DFT results

## Pt$_2$RhMo in I$\bar{4}$m2, #119
DFT (r2SCAN) results
remark: metallic, and in good metals electrons carry most of the heat
B/G ratio: 2.28
compressional wave velocity: 5.29 km s⁻¹
speed of sound (transverse waves): 2.78 km s⁻¹
v$_m$: 3.11 km s⁻¹
Debye temperature T$_D$: 378 K
lower limit of lattice thermal conductivity: 1.0 W/m-K